## C32H26F10N2O4 [P-1, triclinic]
r2SCAN + spin-orbit coupling results
E_g (r2SCAN+SOC): 3.12 eV

## MoIrSi [Pnma, orthorhombic]
r2SCAN results
magnetization M: 0.00 μB/atom

## AuSn [R-3m, rhombohedral]
PBEsol results
speed of sound (longitudinal, polycrystalline): 2.791 km s⁻¹
transverse elastic wave velocity in the polycrystal: 1.156 km s⁻¹
θ_D from elastic constants: 138.4 K

## Zr2CS MAX phase
r2SCAN results
imaginary part of the interband dielectric function at 0.5 eV: 45
imaginary part of the interband dielectric function at 0.75 eV: 41
imaginary part of the interband dielectric function at 1 eV: 36
imaginary part of the interband dielectric function at 1.25 eV: 30
imaginary part of the interband dielectric function at 1.5 eV: 20
imaginary part of the interband dielectric function at 2 eV: 11

## BaMgZnO3 [Cmcm, orthorhombic]
r2SCAN results
m_h* along c: 0.56 m_0
effective mass of holes in the a direction: 2.9 m_0

## BaSmFe2O5 [P4/mmm, tetragonal]
r2SCAN+U results
Fe–O nearest-neighbor distance: 2.00 Å
Sm–O nearest-neighbor distance: 2.46 Å
Ba–O nearest-neighbor distance: 2.80 Å

## MgSiS3 [P21/m]
r2SCAN+rVV10 results
B_0: 27 GPa

## FeSbO4 [Cmmm, orthorhombic], temperature: 300, grain: 20
r2SCAN+U results
remark: without scattering by spins
r2SCAN+U Boltzmann-transport lattice thermal conductivity κ_l along the highest-κ direction at 300 K: 42.15 W/(m·K)
average lattice thermal conductivity of the isotopically pure crystal at 300 K (BTE, r2SCAN+U): 30.02 W/(m·K)
r2SCAN+U phonon thermal conductivity in the a direction at 300 K from Boltzmann transport theory: 28.32 W/(m·K)
lattice thermal conductivity along the b axis at 300 K (BTE, r2SCAN+U): 18.93 W/(m·K)
c-axis lattice thermal conductivity at 300 K from the Boltzmann transport equation with r2SCAN+U: 42.15 W/(m·K)

## Mn2RuIr9 [P4/mmm]
r2SCAN results
absolute local spin moment on Mn including SOC: 3.47 Bohr magnetons

## KCdCoCl5 [C2/c, monoclinic]
r2SCAN+U+rVV10 results
hole mass 2° off the a-axis: 1.8 m_0
hole effective mass at 2° from the c* axis: 6.7 m_0
m_h* along b: 41 m_0

## WSi [P213]
r2SCAN results
magnetization M: 0.00 μB/atom

## HgMnCl6 [R-3m, rhombohedral]
r2SCAN+U+rVV10 results
heat of formation: -0.77 eV per atom

## CeAc4N5 [I4, tetragonal]
r2SCAN results
D(E_F) with spin-orbit interaction: 0.38 per eV per atom

## beta-Si3N4 [P63/m, hexagonal], Al-C pair (Al_Si–C_N)
r2SCAN results
lowest energy found at a separation of 3.11 Å relative to the nearest-neighbor pair (charge state -2): -0.94 eV
lowest energy found at a separation of 3.3 Å relative to the nearest-neighbor pair (charge state -2): -0.91 eV
lowest energy found at a separation of 3.38 Å relative to the nearest-neighbor pair (charge state -2): -0.89 eV
lowest energy found at a separation of 3.58 Å relative to the nearest-neighbor pair (charge state -2): -0.89 eV

## BaBi2O4 [R-3m, rhombohedral], two-dimensional structure, 1 layer
HSE06+BSE results
binding energy E_b of the lowest-energy direct exciton: 1.272 eV
lowest optically allowed excitonic transition energy: 2.826 eV

## CuAuS4 [P2/c]
HSE06 results
computed direct band gap: 1.09 eV
computed E_g (with SOC): 0.70 eV
computed direct gap E_g,dir with spin-orbit coupling included: 1.12 eV

## ekanite (Ca2ThSi8O20)
r2SCAN results
position of the strongest infrared absorption band: 1048 cm⁻¹
infrared intensity I_IR of the strongest IR-active phonon: 4667 km/mol
IR intensity summed over all modes: 26570 km/mol
highest polar LO phonon frequency: 1297 cm⁻¹

## MgPd9Te2 [P4/mmm, tetragonal]
r2SCAN results
D(E_F) with spin-orbit interaction: 0.66 per eV per atom

## Sr2Pd6BiSb [C2/m, monoclinic]
r2SCAN results
V_zz(Sr): 0.76 ×10²¹ V/m²
asymmetry parameter η of the Sr EFG tensor: 0.04
absolute value of the nuclear quadrupole coupling constant of strontium: 5.60 MHz
highest nuclear quadrupole resonance frequency of strontium: 0.933 MHz
V_zz(Bi): 30.3 ×10²¹ V/m²
asymmetry parameter η of the Bi EFG tensor: 0.03

## Pb3S2Te [C2/m, monoclinic], C2/m order
PBEsol results
remark: doubtful: the gap is so narrow that the bands may be inverted
hole effective mass (harmonic mean over directions): 0.110 m_0

## YMnAl [Imma]
r2SCAN results
number of electrons in occupied 4d states per Y atom: 2.2
normalized first moment of the occupied Y 4d projected density of states about E_F: -1.63 eV
number of electrons in occupied 3d states per Mn atom: 5.5
normalized first moment of the occupied Mn 3d projected density of states about E_F: -3.07 eV
number of electrons in occupied 3p states per Al atom: 2.6
normalized first moment of the occupied Al 3p projected density of states about E_F: -2.40 eV

## CeScSi-type TbTiGe
r2SCAN results
average Bader charge of Tb: 1.37 e
average Bader charge of Ti: 0.74 e
average Bader charge of Ge: -2.10 e

## half-Heusler YPdSb
r2SCAN shifted to the HSE06 gap results
direct absorption coefficient at 589 nm: 31 per μm
ideal solar conversion efficiency of a 0.5 micron thick PV cell without phonon-assisted absorption: 5.6 %

## NbV3C4 [Pmmm, orthorhombic]
PBEsol results
minimum optical phonon frequency ω_min at the Γ point (imaginary modes negative): 153.1 cm⁻¹

## ScGe3Te6 [P21/m]
r2SCAN+rVV10 results
average Bader charge of Sc: 1.64 e
average Bader charge of Ge: 0.39 e
average Bader charge of Te: -0.47 e

## MgFe2PdO6 [R3, rhombohedral]
HSE06 results
computed direct band gap: 2.76 eV

## Na3CeHo2S6 [C2/m, monoclinic]
r2SCAN results
remark: 4f levels left out
energy above the hull (EAH): 6 meV atom⁻¹
density: 4.36 g/cm^3
M_tot (excl. Ho 4f): 0.00 μB per formula unit

## CaZnSnAs2 [Cmc21, orthorhombic]
HSE06 results
computed direct band gap: 1.32 eV
computed E_g (with SOC): 1.20 eV
computed direct gap E_g,dir with spin-orbit coupling included: 1.31 eV

## La3Mo4O16F [P-1, triclinic], Zr at the La position, site 2i at 0.22 0.72 0.38
DD-RSH-CAM results
remark: further charges may be stable
(0/+) charge transition level above the VBM: 5.20 eV
donor ionization energy (0/+): 1.56 eV
acceptor ionization energy (-/0): 6.74 eV
(-/0) charge transition level below the CBM: 0.02 eV

## Cu4BiP10 [R3m, rhombohedral]
r2SCAN results
remark: metallic, and in good metals electrons carry most of the heat
Pugh's ratio B/G: 1.66
longitudinal wave velocity: 5.80 km s⁻¹
shear sound velocity: 3.35 km s⁻¹
mean sound velocity v_m: 3.72 km s⁻¹
Debye temperature θ_D: 420 K
minimum lattice thermal conductivity κ_min: 1.0 W/(m·K)

## beta-LiSn [I41/amd]
r2SCAN results
C11: 71.2 GPa
C12: 19.8 GPa
C13: 23.6 GPa
C33: 78.9 GPa
C44: 21.7 GPa
C66: 8.1 GPa

## CdZrCl6 [P-31m, trigonal]
r2SCAN+rVV10 results
electron DOS effective mass: 9.4 m_0
effective density of states for electrons at T = 300 K: 7.2e+20 cm⁻³
energy separation to the next conduction band: 0.14 eV
m_h: 3.0 m_0
m_dh*: 4.8 m_0
300 K effective density of valence-band states N_V: 2.6e+20 cm⁻³